Simulation summary

| Crystal | Symmetry | System | Theory | Remark | Result |
|---|---|---|---|---|---|
| BaMnBiF | P4/nmm | - | r2SCAN+rVV10 | - | magnetization M 0.00 μ_B/atom |
| InGaPAs | R3m | - | PET-OMAD-S (machine-learned potential) | - | elastic stiffness constant C44 27.65 GPa; Poisson's ratio νH in the Hill approximation 0.277; empirical Vickers hardness estimate 4.965 GPa; aggregate compressional wave velocity VP 4.616 km s⁻¹; polycrystalline transverse sound velocity 2.562 km s⁻¹; θD^el 294.3 K |
| LiBeAs | P4/nmm | - | GW (G₀W₀@PBE) | - | calculated band gap Eg 1.66 eV |
| ZrSnSe4 | P-4m2 | at 4 GPa | DFT (PBE) | - | electronic density of states near the Fermi level (within about 0.2 eV) 0.193 states/eV per atom |
| dibarium silicide | Pnma | - | r2SCAN+rVV10 | - | maximum eigenvalue of the hole effective-mass tensor 1.17 mₑ; energy separation between the highest and second-highest valence bands at the VBM k-point 0.30 eV; smallest splitting between the lowest and next conduction bands near the conduction band minimum 0.64 eV; minimum energy spacing between the highest and second-highest valence bands near the band edge 0.19 eV; larger of the average electron and hole effective masses 0.43 mₑ; e–h directional contrast 3.9 |
| ScAl2N3 | Cmc21 | - | DFT (r2SCAN) | - | density ρ 3.39 g cm⁻³; energy above the convex hull of competing phases 119 meV atom⁻¹; E_coh per atom 5.96 eV/atom |
| Ho9Ti6TaO28 | P1 | - | r2SCAN, of the electrons alone, at long wavelengths | - | optical index n 2.213; optical anisotropy Δn 0.066 |
| pentlandite nonacobalt octasulfide | - | - | DFT (r2SCAN) | the magnetic order is undecided | site magnetic moment (max.) 0.23 μB; magnetization 0.00 T; Fermi-level spin polarization magnitude 0.0 %; min(E_non-FM) − EFM 0.0 meV per magnetic atom |